Computed values

- cubic AlP, at 1.5 GPa: GGA-PBE mean electron effective mass 0.32 electron masses
- w-BN (space group P6₃mc): GGA-PBEsol mean electron effective mass 0.41 electron masses